Calculated properties

formula & functional & E − E$_{initial}$ [eV] \\
\hline
Si: the Si(001) surface with 1 As, 1 Si and 2 H added, structure eef83c & PBEsol & -2.17 \\
SiC: 4H-SiC with 2 Cl and 1 H added, in charge state +2, structure 19404d & PBEsol & -1.80 \\
GaN: the GaN(10−10) surface with 2 Cl and 1 H added, structure 32e51a & PBEsol & 2.25 \\
MgO: MgO with 1 B and 2 H added, and 1 Mg removed, in charge state +1, structure f63771 & PBEsol & 0.00 \\
HfO2: the (−111) surface of monoclinic HfO2 with 3 O and 2 H added, structure bb1f90 & r²SCAN & -2.25 \\
TiN: the TiN(001) surface with 1 Cl and 2 O added, and 1 N removed, structure 3726cc & PBEsol & -0.14 \\
Ru: the Ru(0001) surface with 2 Cl and 1 Cu added, and 1 Ru removed, structure 28303e & r²SCAN & -0.32 \\